Task: estimate the DFT-r2SCAN result for Zr4IrBi2 (I4/mcm).
Answer: unscreened plasma energy of free electrons 2.07 eV, least unscreened plasma energy over polarisations 1.52 eV, lowest plasmon 15.43 eV, sunlight absorbed by an opaque piece 49 %, daylight through a 10 nm film 26 % and width of hyperbolic range 0.00 eV

Task: estimate the DFT-r2SCAN result for Rh5Zr3Si2 (P4/mbm).
Answer: unscreened plasma energy of free electrons 3.95 eV, least unscreened plasma energy over polarisations 2.00 eV, lowest plasmon 18.64 eV, sunlight absorbed by an opaque piece 46 %, daylight through a 10 nm film 22 % and width of hyperbolic range 0.00 eV

Task: estimate the DFT-r2SCAN result for SnY2Ge2 (P4/mbm).
Answer: unscreened plasma energy of free electrons 3.68 eV, least unscreened plasma energy over polarisations 3.52 eV, lowest plasmon 14.96 eV, plasmonic quality −ε1/ε2 at 633 nm 0.37, sunlight absorbed by an opaque piece 40 % and daylight through a 10 nm film 24 %

Q: What does DFT-r2SCAN give for AlGaNi4 (C2/m)?
A: The unscreened plasma energy of free electrons is 5.52 eV, the least unscreened plasma energy over polarisations is 5.28 eV, the lowest plasmon is 18.12 eV, the plasmonic quality −ε1/ε2 at 633 nm is 0.51, the sunlight absorbed by an opaque piece is 37 % and the daylight through a 10 nm film is 37 %.

Task: estimate the DFT-r2SCAN result for Sn6V6Sc (P6/mmm).
Answer: unscreened plasma energy of free electrons 2.13 eV, lowest plasmon 16.46 eV, sunlight absorbed by an opaque piece 47 %, daylight through a 10 nm film 30 %, width of hyperbolic range 0.00 eV and mean interband ε2 from 800 to 2500 nm 39

Task: estimate the DFT-r2SCAN result for Rh2NiMn (P4/mmm).
Answer: unscreened plasma energy of free electrons 4.67 eV, lowest plasmon 8.87 eV, plasmonic quality −ε1/ε2 at 633 nm 0.53, sunlight absorbed by an opaque piece 27 %, daylight through a 10 nm film 16 % and mean interband ε2 from 800 to 2500 nm 78

Q: What does DFT-r2SCAN give for BiMg7 (P-6m2)?
A: The unscreened plasma energy of free electrons is 5.18 eV, the least unscreened plasma energy over polarisations is 4.65 eV, the lowest plasmon is 11.39 eV, the plasmonic quality −ε1/ε2 at 633 nm is 1.2, the sunlight absorbed by an opaque piece is 19 % and the daylight through a 10 nm film is 16 %.

Q: What does DFT-r2SCAN give for ZrMg5Sc4 (P4/mmm)?
A: The unscreened plasma energy of free electrons is 2.90 eV, the least unscreened plasma energy over polarisations is 2.16 eV, the lowest plasmon is 12.26 eV, the plasmonic quality −ε1/ε2 at 633 nm is 0.13, the sunlight absorbed by an opaque piece is 42 % and the daylight through a 10 nm film is 24 %.

Task: estimate the r²SCAN+rVV10 result for PaKS2 (R-3m).
Answer: unscreened plasma energy of free electrons 1.25 eV, lowest plasmon 12.66 eV, sunlight absorbed by an opaque piece 75 %, daylight through a 10 nm film 75 % and mean interband ε2 from 800 to 2500 nm 8.4

Q: What does DFT-r2SCAN give for Al3Pd2NiHf3 (P-62m)?
A: The unscreened plasma energy of free electrons is 3.06 eV, the least unscreened plasma energy over polarisations is 1.07 eV, the lowest plasmon is 16.77 eV, the sunlight absorbed by an opaque piece is 43 %, the daylight through a 10 nm film is 19 % and the width of hyperbolic range is 0.36 eV.

Task: estimate the DFT-r2SCAN result for Os2Gd (P63/mmc).
Answer: unscreened plasma energy of free electrons 4.00 eV, least unscreened plasma energy over polarisations 3.78 eV, lowest plasmon 15.38 eV, plasmonic quality −ε1/ε2 at 633 nm 0.12, sunlight absorbed by an opaque piece 37 % and daylight through a 10 nm film 16 %

Q: What does DFT-r2SCAN give for In4AuSr (Pmma)?
A: The unscreened plasma energy of free electrons is 4.75 eV, the least unscreened plasma energy over polarisations is 4.45 eV, the lowest plasmon is 10.62 eV, the plasmonic quality −ε1/ε2 at 633 nm is 0.50, the sunlight absorbed by an opaque piece is 27 % and the daylight through a 10 nm film is 16 %.